| crystal | space group | system | method | remark | result |
|---|---|---|---|---|---|
| K2GeAs2 | Ibam | As monovacancy (V_As), under the most favorable growth conditions for the defect | r2SCAN+rVV10 with HSE06 band edges | - | formation energy with Fermi level at valence band top (charge +3) 1.34 eV; formation energy with Fermi level at valence band top (charge +2) 0.78 eV; formation energy with Fermi level at valence band top (charge +1) 0.62 eV; formation energy with Fermi level at valence band top (charge 0) 1.12 eV; formation energy with Fermi level at valence band top (charge -1) 1.98 eV |
| Ba6Sb2PCl3 | C2/m | - | r2SCAN+rVV10 | - | mean Bader basin volume (Ba) 30.7 Å³; mean Bader basin volume (Sb) 57.0 Å³; mean Bader basin volume (P) 44.5 Å³; mean Bader basin volume (Cl) 36.9 Å³ |
| copper cadmium tin sulphide | Pmn2_1 | at 300 kelvin | r²SCAN | - | lattice thermal conductivity 5.6 W/(m K); isotopically pure lattice thermal conductivity 5.6 W/(m K); lattice thermal conductivity in 100 nm grains 2.6 W/(m K); lattice thermal diffusivity 3.1 mm²/s; isochoric heat capacity 1.80 MJ/(m³ K); heat capacity weighted anharmonic linewidth percent of frequency 2.1 |
| Ti6Nb2Al intermetallic | C2/m | - | r²SCAN | - | field gradient Vzz (Nb) 2.67 ×10²¹ V/m²; field gradient's asymmetry (Nb) 0.99; quadrupole coupling size (Nb) 20.6 MHz; highest NQR line (Nb) 3.15 MHz; field gradient Vzz (Al) 0.47 ×10²¹ V/m²; field gradient's asymmetry (Al) 0.74 |
| In4SSe2Te3 | Cm | - | HSE06+D3(BJ) | - | density of states within about 0.4 eV of the Fermi level 0.060 states/eV per atom |
| LuSbI6 | C2 | - | TPSS | - | mean electron effective mass 1.06 m_e |
| copper rhodium germanide (Cu2RhGe) | Fmmm | - | r²SCAN | - | resistivity times mean free path along worst axis 16.7 ×10⁻¹⁶ Ω m² |
| strontium gold gallium germanide (Sr2Au4Ga3Ge) | P-4m2 | - | r²SCAN | - | resistivity times mean free path along worst axis 59.8 ×10⁻¹⁶ Ω m² |
| iron nickel boride (FeNiB) | C2 | (001) face | r²SCAN | on the second side of (001), O next to Fe and Ni, H to B and Ni | barrier to splitting adsorbed H2O in r2SCAN 0.70 eV; transition-state energy for splitting H2O in r2SCAN -0.02 eV |
| CuZn2MnS4 | I-42m | - | r²SCAN | - | electrons per atom (filled shells, Cu 3d) 9.6; band centre from the Fermi level (filled shells, Cu 3d) -2.12 eV; electrons per atom (filled shells, Zn 3d) 10; band centre from the Fermi level (filled shells, Zn 3d) -6.75 eV; electrons per atom (filled shells, Mn 3d) 5.3; band centre from the Fermi level (filled shells, Mn 3d) -2.87 eV |
| ScZrAu | Cmcm | - | r²SCAN | - | nearest neighbours (Zr–Au) 2.87 Å; nearest neighbours (Sc–Au) 2.94 Å |
| BaMgPd2In2 intermetallic | P-3m1 | - | LDA | - | density of states within about 0.2 eV of the Fermi level 0.552 states/eV per atom |